Computed values

NbVO5 (Cm) / WC / unit cell volume (14 atoms) 182.1 Å³
L12 FeNi3 (Pm-3m) / CHGNet 0.3.0 (machine-learned potential) / unit cell volume 43.70 Å³ / number of atoms in the cell 4
Fe4NiIr5 (C2/m) / DFT-r2SCAN / unit cell volume 263.8 Å³ / number of atoms in the cell 20
K7Ga9S16 (P1) / r2SCAN+rVV10 / unit cell volume 779.2 Å³ / number of atoms in the cell 32
SrCu2Te2 (P-3m1) / DFT-HSE06 / unit cell volume 129.4 Å³ / number of atoms in the cell 5 / volume per atom 25.89 Å³
ZrNiIn (P-62m) / DFT-r2SCAN / unit cell volume (Z = 3) 158.9 Å³ / volume per atom 17.66 Å³
Sc2GeN (P63/mmc) / MACE-MPA-0 (machine-learned potential) / unit cell volume (Z = 2) 123.8 Å³ / volume per atom 15.47 Å³
GdMgZn2 (Fm-3m) / DFT-r2SCAN / unit cell volume 318.1 Å³ / number of formula units Z 4
Ta3Co2B3Te (C2/m) / r2SCAN+rVV10 / unit cell volume 476.6 Å³ / number of formula units Z 4
WNF (P63mc) / r2SCAN+rVV10 / unit cell volume 72.54 Å³ / number of formula units Z 2
CaY4W2O12 (C2/m) / DFT-r2SCAN / unit cell volume (38 atoms) 510.3 Å³ / volume per atom 13.43 Å³
In5GaAlP7 (R3m) / DFT-PBEsol / unit cell volume (hexagonal axes, Z = 3) 1003 Å³
Tl2U2O7 (Imma) / DFT-r2SCAN / unit cell volume 774.8 Å³ / number of atoms in the cell 44 / volume per atom 17.61 Å³
Ba2SrLa4O9 (R3) / DFT-r2SCAN / unit cell volume (hexagonal axes) 926.8 Å³ / number of formula units Z 3
La7Sc8ThO24 (P-1) / DFT-r2SCAN / unit cell volume 1067 Å³ / number of formula units Z 2
Sc3Ti2B4N3 (P63mc) / DFT-r2SCAN / unit cell volume (24 atoms) 238.3 Å³